{"compound": "UGaCl₆", "space_group": "C2/m", "method": "r²SCAN+rVV10", "average partial charge on gallium by Bader partitioning [e]": 0.83, "average partial charge on uranium by Bader partitioning [e]": 2.48, "average partial charge on chlorine by Bader partitioning [e]": -0.55}
{"compound": "ytterbium ruthenate pyrochlore", "system": "(110)-oriented surface, half a layer of O termination above YbRu", "method": "r2SCAN", "work function Φ [eV]": 3.71}
{"compound": "Al₄Ga₂CuLa", "space_group": "P4/mmm", "method": "r2SCAN", "electric field gradient V_zz at La [×10²¹ V/m²]": 5.60, "EFG asymmetry (La)": 0.00, "magnitude of e²qQ/h at the La site [MHz]": 27.9, "La NQR frequency ν_NQR (highest line) [MHz]": 5.98, "electric field gradient V_zz at Cu [×10²¹ V/m²]": 1.25, "EFG asymmetry (Cu)": 0.00}
{"compound": "ZnPO₃F", "space_group": "P-1", "method": "r2SCAN", "3d orbital population per Zn atom (occupied states)": 9.9, "occupied Zn 3d band center relative to the valence band maximum [eV]": -3.91, "3p orbital population per P atom (occupied states)": 1.0, "occupied P 3p band center relative to the valence band maximum [eV]": -5.41, "2p orbital population per O atom (occupied states)": 5.2, "occupied O 2p band center relative to the valence band maximum [eV]": -3.03}